Computed values

| Compound | Space group | Method | Density of states within about 0.2 eV of the Fermi level [states/eV per atom] |
|---|---|---|---|
| Mo4RuNb | P3m1, #156 | BEEF-vdW | 0.839 |